Calculations on trigonal TiNb3S4Se4 in No. 156 (at 1.5 GPa) with PBEsol+DMFT yield an electronic heat capacity coefficient γ of 24.78 mJ/(mol K²).
Calculations on MnAl6 in Cmcm (-2.25% uniaxial strain along [001], other dimensions held) with PBEsol+DMFT yield an electronic heat capacity coefficient γ of 5.411 mJ/(mol K²).
Calculations on tetragonal VRuCoGa in No. 99 with PBEsol+DMFT yield an electronic heat capacity coefficient γ of 16.236 mJ/(mol K²).
Calculations on Ni2Cu5 in Immm with PBEsol+DMFT yield an electronic heat capacity coefficient γ of 11.585 mJ/(mol K²).
With PBEsol+DMFT, we obtain for tetragonal BaCoSi in No. 129 an electronic heat capacity coefficient γ of 6.225 mJ/(mol K²).
With PBEsol+DMFT, we obtain for Mo2CrTiN4 in P-3m1 an electronic heat capacity coefficient γ of 17.848 mJ/(mol K²).
With PBEsol+DMFT, we obtain for triclinic CuC2N2S2 in No. 2 an electronic heat capacity coefficient γ of 6.594 mJ/(mol K²).
Calculations on hexagonal Fe3Sn in No. 194 with PBEsol+DMFT yield an electronic heat capacity coefficient γ of 143.00 mJ/(mol K²).
With PBEsol+DMFT, we obtain for PdCo2Sn2 in Pmma an electronic heat capacity coefficient γ of 16.600 mJ/(mol K²).
With PBEsol+DMFT, we obtain for orthorhombic Ti6AlInO2 in No. 38 an electronic heat capacity coefficient γ of 17.54 mJ/(mol K²).
With PBEsol+DMFT, we obtain for rhombohedral V3Mo3Pd2 in No. 155 an electronic heat capacity coefficient γ of 35.536 mJ/(mol K²).
With PBEsol+DMFT, we obtain for Zr3Nb3Ir2 in Pmm2 (+3.38% shear strain between [100] and [001]) an electronic heat capacity coefficient γ of 14.600 mJ/(mol K²).
With PBEsol+DMFT, we obtain for tetragonal MoAs (molybdenum monoarsenide) in No. 109 an electronic heat capacity coefficient γ of 3.924 mJ/(mol K²).
Calculations on tetragonal HfTiAl2 in No. 123 with PBEsol+DMFT yield an electronic heat capacity coefficient γ of 9.676 mJ/(mol K²).
Calculations on hexagonal VTe2 (vanadium(IV) telluride) in No. 186 (at 1 GPa) with PBEsol+DMFT yield an electronic heat capacity coefficient γ of 14.649 mJ/(mol K²).
Calculations on monoclinic NiCu2 in No. 12 (at 16 GPa) with PBEsol+DMFT yield an electronic heat capacity coefficient γ of 5.592 mJ/(mol K²).